DFT results

the study of a defect in HSE06 (with r²SCAN's lattice and size correction) gives Se on Cu's site in CuAsSe (Pbcn) a defect's acceptor level by HSE06, above the valence-band top of 0.04 eV and a defect's deepest level by HSE06, from the nearer band edge of 0.04 eV.

the study of a defect in HSE06 (with r²SCAN+rVV10's lattice and size correction) predicts that lanthanum incorporated on the cadmium sublattice (La_Cd) in cadmium gallium selenide (Pc) has a defect's acceptor level by HSE06, above the valence-band top of 2.42 eV.